First-principles data

Crystal	Symmetry	Method	Result
ordered LaAs₀.₅Sb₀.₅	R3̄m	PET-MAD-S 1.6 (machine-learned potential)	volume of the conventional unit cell (hexagonal axes, 12 atoms) 384.8 Å³
hexagonal chromium monohydride	-	BEEF-vdW	conventional cell volume 27.00 Å³; number of atoms in the cell 4
BaRhBiO₆ (barium rhodium bismuth oxide)	P3̄1m	MACE-MPA-0 (machine-learned potential)	unit cell volume (Z = 2) 307.8 Å³
intermetallic La₃Li₂Sn₂	Immm	MACE-MPA-0 (machine-learned potential)	volume of the conventional unit cell 411.8 Å³; number of atoms in the cell 14
intermetallic HfAu₅Zn₄	P4/mmm	MACE-MPA-0 (machine-learned potential)	unit cell volume 168.5 Å³; number of atoms in the cell 10; volume per atom 16.85 Å³
AlB2-type HfB2	P6/mmm	TPSS	volume of the unit cell (3 atoms) 29.47 Å³
Zr2CS	R-3m	r2SCAN	cell volume (hexagonal axes, 12 atoms) 187.7 Å³; volume per atom 15.64 Å³
K₂MgSe₂ (potassium magnesium selenide)	Ibam	r2SCAN+rVV10	unit cell volume (Z = 4) 607.6 Å³; volume per atom 30.38 Å³
MAX-phase Ti₂GaC	-	MS-PBEl	volume of the unit cell 109.7 Å³; number of formula units Z 2
In₂Ga₃P₂Sb₃	R3m	PBEsol	cell volume V (hexagonal axes, 30 atoms) 819.3 Å³
rubidium dibromoiodide (RbIBr₂)	P2₁/m	r2SCAN+rVV10	conventional cell volume 2425 Å³; number of formula units Z 16
HgS	P42/mnm	Stillinger-Weber (force field)	cell volume 216.8 Å³; number of atoms in the cell 8